Calculated properties

band alignment in G0W0 (on r2SCAN's bands) run on Ba2NF(10-14) slab [R-3m, No. 166] finished: surface ionization energy (G0W0) = 2.92 eV, electron affinity χ of the lowest-energy surface from G_0W_0 = 0.83 eV
r²SCAN run on LaRhAl6 [P4/mmm] finished: electron occupation of the 3p subshell per aluminum atom = 2.1, E_F-referenced center of mass of the occupied Al 3p partial DOS = -3.18 eV